Simulation summary

When Ce3La2CaBa2O12 (Amm2, orthorhombic) is calculated with r2SCAN, the volume of the unit cell (40 atoms) is 655.6 Å³.